[r²SCAN+rVV10] P4mm BaTiO3(110) covered by P4_12_12 SiO2(100): minimum interfacial distance = 1.60 Å
[r²SCAN+rVV10] Pna2_1 ZnCl2(010) covered by Cmcm YSi(010): minimum interfacial distance = 2.37 Å, interfacial dipole shift = -2.25 eV
[r²SCAN+rVV10] I4/mmm Sm2O2Te(103) covered by Im-3m Mo(110): minimum interfacial distance = 2.07 Å, interfacial dipole shift = 1.64 eV